Compound & Symmetry & Functional & Result \\
\hline
Sn2S3Se & P3m1 & MACE-MPA-0+D3(BJ) (machine-learned potential) & cell volume V (6 atoms) 140.0 Å³ \\
VNi4O8 & R3m & r²SCAN & cell volume V (hexagonal axes) 402.5 Å³; number of formula units Z 3; volume per atom 10.32 Å³ \\
NbW2Mo & F-43m & SCAN+rVV10 & cell volume V (Z = 4) 256.1 Å³ \\
Ga3ScO6 & Cm & MACE-MPA-0 (machine-learned potential) & cell volume V 218.8 Å³; number of formula units Z 2 \\
CoIrSb6 & Pmmn & r²SCAN & cell volume V 779.8 Å³; number of atoms in the cell 32 \\
alpha-MgH2 & - & PET-OMat-S (machine-learned potential) & cell volume V (Z = 2) 61.31 Å³ \\
Li2Co2P3O11 & P1 & r2SCAN+U & cell volume V (Z = 1) 210.6 Å³; volume per atom 11.70 Å³ \\
Mn2LuGe2 & Fmmm & GGA-PBEsol & cell volume V (20 atoms) 312.3 Å³ \\
TiB & P4/mmm & PET-OMat-S (machine-learned potential) & cell volume V (2 atoms) 21.36 Å³; volume per atom 10.68 Å³ \\
TiVW2N2 & Imm2 & vdW-DF & cell volume V (12 atoms) 144.1 Å³ \\
Ir5Tm2B2 & R-3m & GGA-PBE & cell volume V (hexagonal axes) 807.8 Å³; number of formula units Z 6 \\
K4TeSe & P4/mmm & GGA-PBEsol & cell volume V (6 atoms) 242.8 Å³ \\
NiSm2PrO6 & Cmc21 & PBE+U & cell volume V (Z = 4) 591.2 Å³; volume per atom 14.78 Å³ \\
W3NbS2Se6 & P-6m2 & GFN1-xTB (tight binding) & cell volume V 217.8 Å³; number of atoms in the cell 12 \\
Y5SiSe4 & Immm & r²SCAN & cell volume V 484.8 Å³; number of atoms in the cell 20 \\
CuLi2Sb & F-43m & DFT-LDA & cell volume V (Z = 4) 234.8 Å³; volume per atom 14.68 Å³ \\
BaLa3Sc4O12H & Pm & HSE & cell volume V 273.4 Å³; number of formula units Z 1; volume per atom 13.02 Å³ \\
AlCrFe2 & F-43m & r²SCAN & cell volume V 201.9 Å³; number of formula units Z 4 \\
Zn4TeSe2S & P-42m & Stillinger-Weber (force field) & cell volume V 188.5 Å³; number of atoms in the cell 8 \\
Cu4Zr3Si2 & P-62m & r²SCAN & cell volume V (9 atoms) 138.5 Å³; volume per atom 15.39 Å³ \\
Sr2NBr & R-3m & GGA-PBE & cell volume V (hexagonal axes) 299.8 Å³; number of atoms in the cell 12 \\
MgTl2O4 & Fd-3m & r²SCAN & cell volume V 785.1 Å³; number of formula units Z 8; volume per atom 14.02 Å³ \\
WSe3 & Ama2 & r2SCAN+rVV10 & cell volume V (Z = 4) 445.9 Å³; volume per atom 27.87 Å³ \\
PbBi2Te2Se2 & P2/m & r2SCAN+rVV10 & cell volume V (14 atoms) 449.6 Å³ \\
Na3H2F & I4/mmm & GGA-PBEsol & cell volume V (12 atoms) 158.3 Å³ \\
YLiSiO4 & Pna21 & r²SCAN & cell volume V 334.9 Å³; number of atoms in the cell 28 \\
AgGaSSe & R3m & rVV10 & cell volume V (hexagonal axes) 595.8 Å³; number of atoms in the cell 24; volume per atom 24.83 Å³ \\
SnGeSi4 & Imm2 & GGA-PBEsol & cell volume V 271.0 Å³; number of formula units Z 2 \\
VNa2O3 & Pnma & r²SCAN & cell volume V (Z = 4) 290.6 Å³; volume per atom 12.11 Å³ \\
In3SbPAs & P3m1 & GGA-PBE & cell volume V 184.4 Å³; number of formula units Z 1 \\
Ruddlesden–Popper CdCs2Cl4 & I4/mmm & HSE & cell volume V 484.2 Å³; number of formula units Z 2; volume per atom 34.58 Å³ \\
Li3Ni3In2 & I-42d & r²SCAN & cell volume V (Z = 4) 443.8 Å³ \\